First-principles data

1. TlSbF4 (C2, no. 5): r2SCAN meta-GGA unit-cell volume (Z = 2) 229.1 Å³
2. WCrMg2O8 (Amm2, no. 38): PBE+U volume of the conventional unit cell 319.6 Å³, number of atoms in the cell 24
3. Hf2Se5 (Pmm2, no. 25): r2SCAN+rVV10 volume of the conventional unit cell 181.9 Å³, number of formula units Z 1
4. V2MnSe4 (C2/m, no. 12): r2SCAN meta-GGA unit cell volume 281.8 Å³, number of formula units Z 2
5. LaIr2Ga2 (I4/mmm): SOGGA cell volume V 181.5 Å³, number of formula units Z 2
6. NbTi2Hf2C5 (Imm2, no. 44): r2SCAN meta-GGA cell volume 226.8 Å³, number of formula units Z 2
7. BaDy2S4 (Pnma): HSE06 hybrid DFT unit-cell volume 717.9 Å³, number of atoms in the cell 28
8. TaNbAsP (Pmm2): MACE-MPA-0 (machine-learned potential) unit-cell volume 132.5 Å³, number of formula units Z 2